DFT results

AlZn3Sr3 [#63] by r2SCAN, harmonic -> band-edge frequency ratio f_upper/f_lower of the first phononic bandgap calculated with r2SCAN (1 if no gap exists) 1.4, r2SCAN ZPE 20.4 meV/atom, S_vib(298 K, r2SCAN) 302.4 J/(mol K)
Ba8P5H [#82], element: H by r2SCAN+rVV10, harmonic -> band-edge frequency ratio f_upper/f_lower of the first phononic bandgap calculated with r2SCAN (1 if no gap exists) 1.08, r2SCAN ZPE 25.0 meV/atom, S_vib(298 K, r2SCAN) 584 J/(mol K), centroid of the H-projected phonon DOS calculated with r2SCAN 348 cm⁻¹, mean force constant of H (r2SCAN) 8 N/m, square root of the one-axis MSD of hydrogen atoms at 0 K calculated with the r²SCAN functional 0.242 Å
Hf3CdC2 [P63/mmc] by r2SCAN, harmonic -> band-edge frequency ratio f_upper/f_lower of the first phononic bandgap calculated with r2SCAN (1 if no gap exists) 2.34, r2SCAN ZPE 52.4 meV/atom, S_vib(298 K, r2SCAN) 163.8 J/(mol K)
LiTl2FeF6 [Fm-3m], element: Li by harmonic phonons (r2SCAN, with PBEsol+U's Born charges) -> band-edge frequency ratio f_upper/f_lower of the first phononic bandgap calculated with r2SCAN (1 if no gap exists) 1.05, r2SCAN ZPE 37.7 meV/atom, S_vib(298 K, r2SCAN) 329 J/(mol K), C_V(298 K) from r2SCAN harmonic phonons 225 J/(mol K), centroid of the Li-projected phonon DOS calculated with r2SCAN 211 cm⁻¹, mean force constant of Li (r2SCAN) 21 N/m